Calculated properties

monoclinic Hf5 Se12 Sn2 (space group C2/m, monoclinic) was studied in r2SCAN+rVV10, where its conventional cell volume (Z = 2) equals 1114 Å³.
tetragonal Al5 Pt1 Ti1 (space group P4/mmm, tetragonal) was studied in r2SCAN+rVV10, where its conventional cell volume (7 atoms) equals 113.7 Å³.
monoclinic Hf2 Se8 Ti1 Zr1 (space group P2, monoclinic) was studied in HSE06+D3, where its conventional cell volume equals 297.6 Å³ and its number of atoms in the cell equals 12.
Within HSEsol, tetragonal BaTiO<sub>3</sub> is found to have a conventional cell volume of 62.30 Å³ and a number of atoms in the cell of 5.
Within CHGNet 0.3.0 (machine-learned potential), gamma′-Ni<sub>3</sub>Ga is found to have a conventional cell volume of 45.64 Å³ and a number of atoms in the cell of 4.
monoclinic Al3 Sc5 (space group C2/m, monoclinic) was studied in r²SCAN, where its conventional cell volume (Z = 4) equals 700.5 Å³.
trigonal Ge1 O6 Sb2 (space group P-31m, trigonal) was studied in MACE-MPA-0 (machine-learned potential), where its conventional cell volume equals 126.4 Å³ and its number of atoms in the cell equals 9.
tetragonal Al1 Mg1 Ni2 (space group P4/mmm, tetragonal) was studied in LDA, where its conventional cell volume (4 atoms) equals 48.28 Å³ and its volume per atom equals 12.07 Å³.
Within PET-MAD-S 1.6 (machine-learned potential), rhombohedral ordered Sn<sub>0.5</sub>Ge<sub>0.5</sub>S (space group R-3m, rhombohedral) is found to have a conventional cell volume (hexagonal axes, 12 atoms) of 267.4 Å³.
monoclinic Ag4 Pd1 Pt3 Rh4 (space group Cm, monoclinic) was studied in BEEF-vdW, where its conventional cell volume equals 385.2 Å³ and its number of atoms in the cell equals 24.
monoclinic Al3 Pt7 (space group C2/m, monoclinic) was studied in r²SCAN, where its conventional cell volume equals 294.0 Å³ and its number of atoms in the cell equals 20.
tetragonal SrHfO<sub>3</sub> (space group I4/mcm, tetragonal) was studied in GGA-PBE, where its conventional cell volume equals 279.8 Å³, its number of atoms in the cell equals 20 and its volume per atom equals 13.99 Å³.
Within PET-MAD-S 1.6 (machine-learned potential), hexagonal Ta1 Ti2 Zn6 (space group P6/mmm, hexagonal) is found to have a conventional cell volume (9 atoms) of 133.9 Å³.
Within HSE12, trigonal Ag3 Pt6 Ru1 (space group P3m1, trigonal) is found to have a conventional cell volume (Z = 1) of 154.7 Å³ and a volume per atom of 15.47 Å³.
cubic Ni1 Sb1 Th1 (space group F-43m, cubic) was studied in r²SCAN, where its conventional cell volume (12 atoms) equals 279.7 Å³.
Within GGA-PBE, orthorhombic C1 Sn1 Te1 Zn1 (space group I2<sub>1</sub>2<sub>1</sub>2<sub>1</sub>, orthorhombic) is found to have a conventional cell volume of 358.4 Å³, a number of atoms in the cell of 16 and a volume per atom of 22.40 Å³.
rhombohedral Al2 Co1 O6 V1 (space group R3, rhombohedral) was studied in r²SCAN, where its conventional cell volume (hexagonal axes) equals 275.4 Å³, its number of atoms in the cell equals 30 and its volume per atom equals 9.180 Å³.
rhombohedral C1 Ca2 Ni6 Sn1 (space group R-3m, rhombohedral) was studied in SevenNet-0 (machine-learned potential), where its conventional cell volume (hexagonal axes, 30 atoms) equals 470.2 Å³.
Within RPBE, CuSCN (space group Pbca) is found to have a conventional cell volume of 572.5 Å³ and a number of atoms in the cell of 32.
Within r²SCAN, cubic Au1 Ga7 (space group Fm-3m, cubic) is found to have a conventional cell volume (32 atoms) of 562.3 Å³.
HfZrS4 (space group I41/a) was studied in PET-OMAD-S (machine-learned potential), where its conventional cell volume (24 atoms) equals 485.0 Å³.
IrRh5Al8 (space group P2/m) was studied in r²SCAN, where its conventional cell volume equals 204.8 Å³ and its number of formula units Z equals 1.
orthorhombic Al1 Li3 O5 Si1 (space group Pna2<sub>1</sub>, orthorhombic) was studied in r²SCAN, where its conventional cell volume (Z = 4) equals 394.8 Å³.
rhombohedral ordered Bi<sub>2</sub>Te<sub>1.5</sub>Se<sub>1.5</sub> (space group R3m, rhombohedral) was studied in r2SCAN+rVV10, where its conventional cell volume (hexagonal axes, 30 atoms) equals 959.1 Å³ and its volume per atom equals 31.97 Å³.